DFT results

Q: What does r2SCAN+rVV10 give for CrBeCs₂S₄ in No. 70 (at 300 K)?
A: The median phonon mean free path for heat conduction is 8.2 nm, the median heat-carrier speed is 1.9 km/s and the median relaxation time τ of the heat carriers is 5.2 ps.

Task: estimate the r2SCAN+rVV10 result for Sr3SiO in Pnma (at 300 K).
Answer: median phonon mean free path for heat conduction 7.7 nm, median heat-carrier speed 2.1 km/s and median relaxation time τ of the heat carriers 4.5 ps

Q: What does r2SCAN+U give for NbHfCrO₆ in No. 102 (at 600 K)?
A: The median phonon mean free path for heat conduction is 21 nm, the median heat-carrier speed is 3.4 km/s and the median relaxation time τ of the heat carriers is 5.1 ps.

Q: What does r²SCAN give for ZnHo₂S₄ in No. 62 (at 600 K)?
A: The median phonon mean free path for heat conduction is 52 nm, the median heat-carrier speed is 2.1 km/s and the median relaxation time τ of the heat carriers is 24 ps.

Q: What does r²SCAN give for V₂CuBaNa₂O₈ in No. 15 (at 300 K)?
A: The median phonon mean free path for heat conduction is 14 nm, the median heat-carrier speed is 2.3 km/s and the median relaxation time τ of the heat carriers is 5.7 ps.

Q: What does r²SCAN give for melilite-type ZnBa₂Ge₂O₇ (at 600 K)?
A: The median phonon mean free path for heat conduction is 17 nm, the median heat-carrier speed is 2.3 km/s and the median relaxation time τ of the heat carriers is 5.8 ps.

Task: estimate the r2SCAN+U result for CoCaSi₂O₆ pyroxene (at 600 K).
Answer: median phonon mean free path for heat conduction 7.6 nm, median heat-carrier speed 3.6 km/s and median relaxation time τ of the heat carriers 2.1 ps

Task: estimate the r2SCAN+rVV10 result for BiCa₂SrN in No. 123 (at 300 K).
Answer: median phonon mean free path for heat conduction 8.4 nm, median heat-carrier speed 2.3 km/s and median relaxation time τ of the heat carriers 6.5 ps